Calculated properties

Compound & Space group & Method & Result \\
\hline
CuZnAs & F-43m & DFT (PBEsol) & cell volume V (Z = 4) 196.6 Å³ \\
Pt$_4$Ag$_3$Sn & I4/mmm & DFT (PBEsol) & cell volume V 257.2 Å³; number of formula units Z 2 \\
NaNiO$_2$ & P2$_1$/c & DFT (PBEsol) & cell volume V 78.27 Å³; number of atoms in the cell 8 \\
NbV$_4$Pd$_5$ & P4/mmm & DFT (PBEsol) & cell volume V 140.6 Å³; number of formula units Z 1; volume per atom 14.06 Å³ \\